DFT results

At the GGA-PBEsol level, BHf3N [#160] shows a formation energy of -1.0 eV/atom. At the LDA level, Bi2Ge3O9 [#176] shows a formation energy of -1.8 eV/atom. At the r²SCAN+rVV10 level, MgO4Se [#63] shows a formation energy of -1.6 eV/atom. Experiment gives MgO4Se (phase not stated) a formation enthalpy of -1.6722 eV/atom (298 K). According to r²SCAN+rVV10, MnW3 [#65] has a formation energy of 0.1 eV/atom. According to GGA-PBEsol, Pt2Sc3 [#164] has a formation energy of -1.0 eV/atom. At the r²SCAN+rVV10 level, SbSnY2 [#63] shows a formation energy of -1.1 eV/atom. At the RPA@r²SCAN level, Cr2CN [P-6m2] (1 + 1 superlattice) shows a formation energy of -0.3 eV/atom. According to HSE, W2SiGe3 [C2] (remark: doubtful: it includes the strain energy of another functional's geometry) has a formation energy of 0.1 eV/atom.